Calculated properties

At the DFT-PBEsol level, monoclinic Zn6S3SeTe2 (Cm, monoclinic) shows a unit cell volume of 538.9 Å³ and a number of atoms in the cell of 24.

According to DFT-PBEsol, cotunnite-type SrH2 (Pnma, orthorhombic) has a unit cell volume of 171.1 Å³ and a number of formula units Z of 4.

At the DFT-r2SCAN level, orthorhombic AlTiTaO6 (P21212, orthorhombic) shows a unit cell volume of 181.6 Å³ and a number of formula units Z of 2.

According to PET-OMat-S (machine-learned potential), monoclinic Cs2ThI2Br4 (C2/m, monoclinic) has a unit cell volume (Z = 2) of 826.0 Å³ and a volume per atom of 45.89 Å³.

At the PET-OMAD-S (machine-learned potential) level, half-Heusler MgPtSb (F-43m) shows a unit cell volume (Z = 4) of 247.1 Å³ and a volume per atom of 20.59 Å³.

At the MACE-MPA-0 (machine-learned potential) level, CSiO4 (I-4) shows a unit cell volume of 129.6 Å³ and a number of formula units Z of 2.

At the DFT-r2SCAN level, trigonal ScGe3Te6 (P312, trigonal) shows a unit cell volume (10 atoms) of 320.5 Å³ and a volume per atom of 32.05 Å³.

At the DFT-r2SCAN level, rhombohedral LiVI3 (R3c, rhombohedral) shows a unit cell volume (hexagonal axes, 30 atoms) of 903.9 Å³ and a volume per atom of 30.13 Å³.

According to rev-vdW-DF2, MoWSe4 (P-6m2) has a unit cell volume of 123.3 Å³ and a number of atoms in the cell of 6.

At the MACE-MPA-0+D3(BJ) (machine-learned potential) level, BiSbTe3 (R3m) shows a unit cell volume (hexagonal axes, Z = 3) of 490.9 Å³.

According to DFT (LDA), alpha-Fe has a unit cell volume of 21.22 Å³ and a number of atoms in the cell of 2.

According to DFT-r2SCAN, trigonal LiLuO2 (P3m1, trigonal) has a unit cell volume (Z = 1) of 49.60 Å³ and a volume per atom of 12.40 Å³.

According to DFT-r2SCAN, orthorhombic Hf6ZrAl (Amm2, orthorhombic) has a unit cell volume of 344.3 Å³ and a number of atoms in the cell of 16.

At the rVV10 level, monoclinic GaSe (C2/m, monoclinic) (remark: doubtful: it relaxed to a cell whose proportions differ from the given one's by over 8%) shows a unit cell volume (Z = 4) of 206.2 Å³.

At the DFT-PBE level, LaMgPb (P-62m) shows a unit cell volume (9 atoms) of 268.5 Å³.

At the rMS-RPBEl level, tetragonal ordered CuGa0.5Al0.5S2 (I-4, tetragonal) shows a unit cell volume (16 atoms) of 301.9 Å³.

At the r2SCAN+rVV10 level, orthorhombic Sc5PS4 (Immm, orthorhombic) shows a unit cell volume (Z = 2) of 354.8 Å³.

According to MACE-MPA-0 (machine-learned potential), trigonal CeAl2Ge2 (P-3m1, trigonal) has a unit cell volume of 108.9 Å³ and a number of formula units Z of 1.

At the PET-OMat-S (machine-learned potential) level, monoclinic Ge7Se6Te (C2/m, monoclinic) shows a unit cell volume of 656.2 Å³ and a number of atoms in the cell of 28.

According to DFT-r2SCAN, tetragonal BeZnSi2Bi4 (I-4, tetragonal) has a unit cell volume (Z = 2) of 462.4 Å³.

At the DFT-r2SCAN level, CuAl2-type Ta2Ni (I4/mcm) shows a unit cell volume of 185.4 Å³ and a number of formula units Z of 4.

At the HSEsol level, monoclinic KBaB5O9 (P21/c, monoclinic) shows a unit cell volume (Z = 4) of 784.6 Å³.

At the DFT-PBEsol level, orthorhombic LiFeN (Pmn21, orthorhombic) shows a unit cell volume (Z = 2) of 55.89 Å³.

At the DFT-PBE level, orthorhombic AgPdSi2 (Cmcm, orthorhombic) shows a unit cell volume (Z = 4) of 264.9 Å³ and a volume per atom of 16.56 Å³.